Calculations on NbCaN2 [R-3m, No. 166] with PBEsol yield a total magnetic moment of 0.00 μB per formula unit. Calculations on AuBi23Te24Se24 [Cm, No. 8] with r2SCAN+rVV10 yield a M_tot per f.u. of 0.00 μB. With r2SCAN, we obtain for AlInLi2Se4 [I-4, No. 82] a total spin moment per formula unit of 0.00 μB. Calculations on Ir3Ti5 [P4/mmm, No. 123] with r2SCAN yield a net magnetic moment of 0.00 μB/formula unit. With HSEsol, we obtain for Mn2InYO7 [Imma, No. 74] (remark: another spin order may be lower) a magnetic moment of 6.00 μB/formula unit. Calculations on CuPd2Si [Cmcm, No. 63] with r2SCAN yield a total magnetization of 0.00 μB per formula unit. Calculations on MoTiVS6 [P3m1, No. 156] with rVV10 (remark: another spin order may be lower) yield a total spin moment per formula unit of 0.88 μB. With WC, we obtain for NiPdCoFe [Pmmm, No. 47] (remark: another spin order may be lower) a total magnetization of 5.52 μB per formula unit.